CaAs (P-62m, no. 189), (10-10) slab, Ca-terminated, with 2 As, Ca and Ca<sub>2</sub>As<sub>2</sub> beneath by r2SCAN+rVV10 -> work function 3.06 eV
Cu<sub>2</sub>ZrSn (P6<sub>3</sub>/mmc, no. 194), (10-13) slab by DFT (r2SCAN) -> work function 4.14 eV
Ta<sub>6</sub>MoPt (I4/mmm, no. 139), (001) slab, terminated by 2 Ta, with 2 Ta and 2 Ta beneath by DFT (r2SCAN) -> work function 3.88 eV
BaPdSb (P-6m2, no. 187), (0001) slab, terminated by a half layer of Ba, with PdSb beneath by r2SCAN+rVV10 -> work function 1.51 eV
Ta8MoGa2Sn (Cccm), (010) surface by DFT (r2SCAN) -> work function 4.49 eV
W<sub>3</sub>Mo (Fm-3m, no. 225), (100) slab, terminated by 2 W, with WMo beneath by DFT (r2SCAN) -> work function 4.07 eV
tetragonal Cr<sub>2</sub>B, (101) slab, Cr-terminated, with B beneath by DFT (r2SCAN) -> work function 4.25 eV [experiment: Cr2B (Fddd): work function 2.46 eV (extrapolated to 0 K from linear high-temperature dependence)]
TaOsSb, film, in (110) orientation,, about 13 Å thick (on the ordered crystal's own axes), with Bi for the outermost Sb by BLYP -> work function 3.64 eV
CaPd<sub>5</sub> (P6/mmm, no. 191), (10-10) slab, CaPd-terminated, with Pd beneath by DFT (r2SCAN) -> work function 3.21 eV
δ-WN, (0001) slab by DFT (r2SCAN) -> work function 5.97 eV [experiment: WN (phase not stated): work function 5 eV (capacitor top electrode material)]
Zr<sub>3</sub>TiO (Pm-3m, no. 221), (111) slab, O-terminated, with Zr<sub>3</sub>Ti beneath by DFT (r2SCAN) -> work function 4.10 eV
CaPtGe (Pnma, no. 62), (210) slab by DFT (r2SCAN) -> work function 3.42 eV